Simulation summary

crystal	space group	theory	volume of the unit cell (hexagonal axes) [Å³]	number of formula units Z
LiNaNbS₆Ta	R3	MACE-MPA-0+D3(BJ) (machine-learned potential)	595.2	3